Simulation summary

PET-OMAD-S (machine-learned potential) predicts that Li<sub>6</sub>YLuSb<sub>4</sub> (C2/m) has a unit cell volume (Z = 2) of 490.3 Å³.
SevenNet-l3i5+D3(BJ) (machine-learned potential) gives In<sub>2</sub>Ga<sub>2</sub>Te<sub>3</sub>S<sub>3</sub> (Cm) a unit cell volume of 532.9 Å³ and a number of formula units Z of 2.
r²SCAN predicts that Cr3Rh4 (I4/mmm) has a unit cell volume (Z = 2) of 179.4 Å³.
r²SCAN gives In<sub>3</sub>Al<sub>3</sub>As<sub>2</sub>Sb<sub>4</sub> (P3m1) a unit cell volume (Z = 1) of 360.3 Å³ and a volume per atom of 30.03 Å³.
HSE06+D3 predicts that MgSn2O3 (Pmm2) has a unit cell volume of 208.8 Å³, a number of atoms in the cell of 12 and a volume per atom of 17.40 Å³.
HSE gives CaPtCu<sub>4</sub> (P-6m2) a unit cell volume (Z = 1) of 95.43 Å³.
GGA-PBEsol predicts that ZrVNiSi<sub>2</sub> (I-4m2) has a unit cell volume of 144.7 Å³ and a number of atoms in the cell of 10.
r²SCAN gives Na3Sn (Pm-3m) a unit cell volume (4 atoms) of 114.6 Å³.